According to hybrid DFT (HSE06), trigonal Ba3NiGe2O8 [P-3m1] has a calculated band-gap energy of 5.2 eV.
According to DFT (r2SCAN), orthorhombic SrCaCuSi3 [Fmmm] has a Sr-site Vzz of 1.03 ×10²¹ V/m², a Sr quadrupolar asymmetry parameter ηQ of 0.72, a modulus of the strontium nuclear quadrupole coupling e²Qq/h of 7.58 MHz, a max. NQR freq. (Sr) of 1.21 MHz, a Ca-site Vzz of -0.35 ×10²¹ V/m² and a Ca quadrupolar asymmetry parameter ηQ of 0.25.